First-principles data

formula	space group	system	method	remark	result
strontium tin vanadium oxide (SrSnV2O8)	C2/c, no. 15	electrons as charge carriers	HSE06 + spin-orbit coupling	-	Seebeck coefficient at 300 K (doping 1e+18 per cm³) -707 μV/K; Seebeck coefficient at 300 K (doping 1e+19 per cm³) -509 μV/K; Seebeck coefficient at 300 K (doping 1e+20 per cm³) -312 μV/K; Seebeck coefficient at 300 K (doping 1e+21 per cm³) -127 μV/K
cubic Sc3InN(111)/trigonal ZrS2(0001) junction	-	-	r²SCAN+rVV10	-	shortest distance across 2.56 Å; interface dipole -1.38 eV
amorphous Al68Mg23Si9 oxide	-	-	r²SCAN+rVV10	a learned potential made the glass	mean Born charge (Al) 2.71 e; mean Born charge (Mg) 2.03 e; mean Born charge (O) -1.81 e; mean Born charge (Si) 3.09 e
C8H4F3N	P21/c, no. 14	S incorporated on the F sublattice, 4e site (0.2, 0.61, 0.25)	HSE06	-	transition level above valence band (+1/0) 1.41 eV; transition level below conduction band (+1/0) 3.35 eV; transition level above valence band (0/-1) 2.87 eV; transition level below conduction band (0/-1) 1.90 eV
Sr2CoSbO6	I4/mmm, no. 139	-	r²SCAN+U	-	electrons per atom (filled shells, Co 3d) 6.7; band centre from the valence band top (filled shells, Co 3d) -4.90 eV; electrons per atom (filled shells, Sb 5s) 0.6; band centre from the valence band top (filled shells, Sb 5s) -8.23 eV; electrons per atom (filled shells, Sb 5p) 1.0; band centre from the valence band top (filled shells, Sb 5p) -4.75 eV
Mg-Er compound Mg3Er	Fm-3m, no. 225	-	HSE06	doubtful	lowest optical phonon at the zone centre (negative if imaginary) 159.3 cm⁻¹
strontium magnesium silver germanide (SrMgAgGe2)	I-4m2, no. 119	-	r2SCAN	-	elastic constant (C11) 111 GPa; elastic constant (C12) 28.2 GPa; elastic constant (C13) 35.1 GPa; elastic constant (C33) 114 GPa; elastic constant (C44) 48.4 GPa; elastic constant (C66) 30.8 GPa
Ti-Pt-Cu compound TiPt3Cu2	Cmmm, no. 65	-	r2SCAN	-	states at the Fermi level per eV per atom of its element (Ti 3d) 0.73; states at the Fermi level per eV per atom of its element (Pt 5d) 0.23; states at the Fermi level per eV per atom of its element (Cu 3d) 0.12
lead tin oxide (PbSnO3)	Pnma, no. 62	-	SevenNet-l3i5 (machine-learned potential)	-	lowest optical phonon at the zone centre (negative if imaginary) 45.80 cm⁻¹
lithium calcium phosphide (Li4CaP2)	R-3m, no. 166	-	PBEsol	-	lowest optical phonon at the zone centre (negative if imaginary) 145.3 cm⁻¹; mean electronic relative permittivity 7.960; mean lattice thermal conductivity at 300 K 3.534 W/(m K); lattice thermal conductivity across the c axis at 300 K 3.758 W/(m K); lattice thermal conductivity along the c axis at 300 K 3.086 W/(m K); mean lattice thermal conductivity at 300 K with a single isotope of each element 3.569 W/(m K)
Ce-Pa compound CePa8	I4/mmm, no. 139	-	r2SCAN	-	interband ε2 (3 eV) 22; interband ε2 (5 eV) 9.6
Zr-Zn-Bi compound Zr5Zn2Bi	I4/mcm, no. 140	-	r2SCAN	-	states at Fermi level with spin-orbit coupling 0.63 per eV per atom
Na2Mg3(SO4)3(OH)2·4H2O	Cmc21, no. 36	-	r2SCAN	-	elastic constant (C44) 27.9 GPa; elastic constant (C55) 26.9 GPa; elastic constant (C66) 11.0 GPa
PdSeO4	C2/c, no. 15	evaluated at temperature T = 600 K	r2SCAN	-	median speed (heat carriers along the best direction) 2.4 km/s; median lifetime (heat carriers along the best direction) 5.1 ps
Y2Ag5Zn5	Pmmm	-	r2SCAN	-	reflectance (450 nm) 40 %; reflectance (550 nm) 60 %; reflectance (633 nm) 70 %; reflectance (650 nm) 71 %
amorphous Nb76Hf24 oxide	-	-	r²SCAN+rVV10	a learned potential made the glass; this method failed its lab check; its conductivities tend to be low	Allen-Feldman thermal conductivity (100 K) 0.363 W/(m K); Allen-Feldman thermal conductivity (150 K) 0.498 W/(m K); Allen-Feldman thermal conductivity (200 K) 0.596 W/(m K); Allen-Feldman thermal conductivity (250 K) 0.668 W/(m K); Allen-Feldman thermal conductivity (400 K) 0.792 W/(m K); Allen-Feldman thermal conductivity (500 K) 0.833 W/(m K)